Crystal; Space group; System; measured; Method; Remark; Result
rhombohedral Ag₃InF₆; R-3c; -; -; r2SCAN; -; "field gradient Vzz (F) 5.93 ×10²¹ V/m²; field gradient's asymmetry (F) 0.37"
trigonal CdPb₂Se₃; P-3m1; -; -; vdW-DF-C09; -; lowest optical phonon at the zone centre (negative if imaginary) 53.28 cm⁻¹
LiNbO3-type ZnSnO₃; -; -; -; r2SCAN; -; isochoric specific heat at 298 K 0.417 J/(g K)
6H-SiC; P63mc; +1.5% shear strain between [1-100] and [11-20]; unstrained SiC (6H, P63mc): refractive index = 2.6 (visible range); HSE06+BSE; -; "reflectance at 589 nm 20.96 %; refractive index at 589 nm 2.689"
monoclinic Cu₈O₇; Cm; -; -; r2SCAN; -; bulk modulus 127 GPa
tetragonal In₂SiTe; I-42d; -; -; r²SCAN+rVV10; -; net magnetic moment 0.0 μB per atom
orthorhombic Ba₂Ni₃Si₅; Ibam; -; -; r2SCAN; -; "field gradient Vzz (Ba) -8.83 ×10²¹ V/m²; field gradient's asymmetry (Ba) 0.83; quadrupole coupling size (Ba) 50.4 MHz; highest NQR line (Ba) 28.0 MHz"
monoclinic C₄H₄O₂; P2₁; -; -; G0W0+BSE; -; "binding energy of the lowest direct exciton 2.870 eV; energy of the lowest bright exciton 5.388 eV; refractive index at 589 nm with excitons 1.597"
tetragonal Ta₄N₅; I4/m; -; -; r²SCAN, from the optical spectrum; -; plasma energy of the free electrons 5.39 eV
tetragonal ordered Hg₀.₇₅Cd₀.₂₅S; I-42m; sulfur on the cadmium site (SCd); -; r²SCAN+rVV10 with HSE06 band edges; further charges may be stable; "unpaired electrons (charge +2) 0.00; unpaired electrons (charge +1) 1; unpaired electrons (charge 0) 0.00"
tetragonal Pd₂Au₆Sn; P4₂/mnm; -; -; r2SCAN; -; "colour CIELAB (L*) 80; colour CIELAB (a*) 4; colour CIELAB (b*) 7; colour CIELAB (C*) 9"
Pd4As; P-421c; -; -; r2SCAN; -; "elastic constant (C11) 218 GPa; elastic constant (C12) 134 GPa; elastic constant (C13) 142 GPa; elastic constant (C33) 194 GPa; elastic constant (C44) 29.1 GPa; elastic constant (C66) 46.4 GPa"